Simulation summary

Electrons in Y2BeO4 in Pnma was studied in HSE06+SOC, where its highest power factor over relaxation time (300 K) equals 3.0 ×10¹⁰ W/(m K² s), its highest power factor over relaxation time (600 K) equals 8.2 ×10¹⁰ W/(m K² s) and its highest power factor over relaxation time (900 K) equals 14 ×10¹⁰ W/(m K² s).
Conduction-band electrons in triclinic Cu2 S3 Se1 Sn1 Zn1 in P1, no. 1 was studied in r2SCAN+SOC (remark: The undoped crystal's own electrons and holes change the coefficient by 10 μV/K or more up to 10¹⁸ per cm³ at 600 K and up to 10¹⁹ at 900 K, and the second set's often at heavier doping and lower temperature too. Those values hang on the gap, and on giving electrons and holes the same relaxation time. r2SCAN usually makes a gap too narrow. HSE06 gives these bands a gap of 1.16 eV), where its highest power factor over relaxation time (300 K) equals 4.1 ×10¹⁰ W/(m K² s), its highest power factor over relaxation time (600 K) equals 13 ×10¹⁰ W/(m K² s) and its highest power factor over relaxation time (900 K) equals 24 ×10¹⁰ W/(m K² s).
Within r2SCAN+SOC, electrons in CuInZrSe3 in Cmcm (remark: The undoped crystal's own electrons and holes change the coefficient by 10 μV/K or more up to 10¹⁹ per cm³ at 600 K and up to 10²⁰ at 900 K, and the second set's often at heavier doping and lower temperature too. Those values hang on the gap, and on giving electrons and holes the same relaxation time. r2SCAN usually makes a gap too narrow. HSE06 gives these bands a gap of 0.78 eV) is found to have a highest power factor over relaxation time (300 K) of 18 ×10¹⁰ W/(m K² s), a highest power factor over relaxation time (600 K) of 34 ×10¹⁰ W/(m K² s) and a highest power factor over relaxation time (900 K) of 47 ×10¹⁰ W/(m K² s).
Holes in monoclinic Rb2 S3 Si1 in C2/m, no. 12 was studied in r2SCAN+SOC, where its highest power factor over relaxation time (300 K) equals 6.8 ×10¹⁰ W/(m K² s), its highest power factor over relaxation time (600 K) equals 7.6 ×10¹⁰ W/(m K² s) and its highest power factor over relaxation time (900 K) equals 8.2 ×10¹⁰ W/(m K² s).